r2SCAN gives Heusler Ru₂MnSi (Fm3̄m, cubic) (remark: without LO-TO splitting) a highest phonon wavenumber at q = 0 (without LO–TO splitting) of 310 cm-1.
BEEF-vdW predicts that KGeSb (P3m1, trigonal) (remark: without LO-TO splitting) has a highest phonon wavenumber at q = 0 (without LO–TO splitting) of 207 cm-1.
PET-OMAD-S (machine-learned potential) gives V₅Cu (Cmmm, orthorhombic) (remark: without LO-TO splitting) a highest phonon wavenumber at q = 0 (without LO–TO splitting) of 278 cm-1.
PBEsol predicts that CsLiO (P4/nmm) (remark: without LO-TO splitting) has a highest phonon wavenumber at q = 0 (without LO–TO splitting) of 551 cm-1.
HSE06 gives FeGa2S4 (P-42m) (remark: not the ground state; without LO-TO splitting) a highest phonon wavenumber at q = 0 (without LO–TO splitting) of 356 cm-1.
r2SCAN gives ZrRuSi (P6̄2m, hexagonal) (remark: has imaginary modes; without LO-TO splitting) a highest phonon wavenumber at q = 0 (without LO–TO splitting) of 385 cm-1.
rVV10 predicts that Zr₄Ta₄Se₃S (I4mm, tetragonal) (remark: without LO-TO splitting) has a highest phonon wavenumber at q = 0 (without LO–TO splitting) of 313 cm-1.
r²SCAN+U gives NiCoFeO₄ (Imma, orthorhombic) (remark: without LO-TO splitting) a highest phonon wavenumber at q = 0 (without LO–TO splitting) of 704 cm-1.
r²SCAN+rVV10 predicts that ZnIn₂Se₃S (P1, triclinic) (remark: without LO-TO splitting) has a highest phonon wavenumber at q = 0 (without LO–TO splitting) of 306 cm-1.
r2SCAN predicts that CdSnAsSb (R3m) (+4.5% uniaxial strain along [0001]) (remark: without LO-TO splitting) has a highest phonon wavenumber at q = 0 (without LO–TO splitting) of 218 cm-1.
HSE06 gives Rb₂TeCl₂Br₄ (I4/m, tetragonal) (remark: without LO-TO splitting) a highest phonon wavenumber at q = 0 (without LO–TO splitting) of 264 cm-1.
PBEsol predicts that NbCd₃ (Pm3̄m, cubic) (remark: without LO-TO splitting) has a highest phonon wavenumber at q = 0 (without LO–TO splitting) of 192 cm-1.
r2SCAN predicts that SrCa5P3At3 (Cm) (at 4.5 GPa) (remark: without LO-TO splitting) has a highest phonon wavenumber at q = 0 (without LO–TO splitting) of 300 cm-1.
r²SCAN+rVV10 gives PbC₁₂N₄H₁₀Cl₂ (P1̄, triclinic) (remark: without LO-TO splitting) a highest phonon wavenumber at q = 0 (without LO–TO splitting) of 3191 cm-1.
r²SCAN+U gives V₂SiO₄ (Fd3̄m, cubic) (remark: without LO-TO splitting) a highest phonon wavenumber at q = 0 (without LO–TO splitting) of 860 cm-1.
EAM (force field) gives MoAg2 (Immm) (remark: without LO-TO splitting) a highest phonon wavenumber at q = 0 (without LO–TO splitting) of 170 cm-1.
MACE-MPA-0 (machine-learned potential) gives Al₅P₄As (R3̄m, rhombohedral) (remark: without LO-TO splitting) a highest phonon wavenumber at q = 0 (without LO–TO splitting) of 288 cm-1.
r2SCAN predicts that half-Heusler MgCuBi (F4̄3m, cubic) (remark: without LO-TO splitting) has a highest phonon wavenumber at q = 0 (without LO–TO splitting) of 191 cm-1.
PBEsol gives CdMg3S3Te (R3m) (remark: without LO-TO splitting) a highest phonon wavenumber at q = 0 (without LO–TO splitting) of 321 cm-1.
PBEsol predicts that Y₃Tl (Pm3̄m, cubic) (remark: without LO-TO splitting) has a highest phonon wavenumber at q = 0 (without LO–TO splitting) of 174 cm-1.
r2SCAN predicts that Sr₄ZnRe₂O₁₂ (R3̄m, rhombohedral) (remark: has imaginary modes; without LO-TO splitting) has a highest phonon wavenumber at q = 0 (without LO–TO splitting) of 867 cm-1.
r2SCAN gives LaNi₂Ge₂ (I4/mmm, tetragonal) (remark: without LO-TO splitting) a highest phonon wavenumber at q = 0 (without LO–TO splitting) of 235 cm-1.
r2SCAN predicts that Ga₅AlSb₆ (P3m1, trigonal) (remark: without LO-TO splitting) has a highest phonon wavenumber at q = 0 (without LO–TO splitting) of 326 cm-1.
PBEsol predicts that CuAgBi (P63mc) (on the lattice of CuInBi) (remark: without LO-TO splitting) has a highest phonon wavenumber at q = 0 (without LO–TO splitting) of 171 cm-1.
r²SCAN+rVV10 predicts that C₁₂H₆N₄O₂Zn (Pc, monoclinic) (remark: without LO-TO splitting) has a highest phonon wavenumber at q = 0 (without LO–TO splitting) of 3192 cm-1.
HSE06 predicts that Hg₆S₅Se (C2/m, monoclinic) (remark: without LO-TO splitting) has a highest phonon wavenumber at q = 0 (without LO–TO splitting) of 236 cm-1.
r²SCAN+D3(BJ) predicts that C6H15Cl3CuN2O (Pna21) (at 1 GPa) (remark: without LO-TO splitting) has a highest phonon wavenumber at q = 0 (without LO–TO splitting) of 3401 cm-1.
r2SCAN gives BaPbF₆ (R3̄, rhombohedral) (remark: without LO-TO splitting) a highest phonon wavenumber at q = 0 (without LO–TO splitting) of 513 cm-1.
r2SCAN predicts that CuAgB₂S₄ (I4̄, tetragonal) (+1.2% biaxial strain parallel to (100)) (remark: without LO-TO splitting) has a highest phonon wavenumber at q = 0 (without LO–TO splitting) of 639 cm-1.
r²SCAN+rVV10 gives Cs₅GeAs₃ (Pnma, orthorhombic) (remark: without LO-TO splitting) a highest phonon wavenumber at q = 0 (without LO–TO splitting) of 289 cm-1.
PET-OMat-S (machine-learned potential) predicts that Ca₂Mg₂Au₄AlGa (C222, orthorhombic) (-4.5% biaxial strain parallel to (010)) (remark: without LO-TO splitting) has a highest phonon wavenumber at q = 0 (without LO–TO splitting) of 333 cm-1.
r2SCAN gives La3AgSnS7 (P63) (remark: without LO-TO splitting) a highest phonon wavenumber at q = 0 (without LO–TO splitting) of 390 cm-1.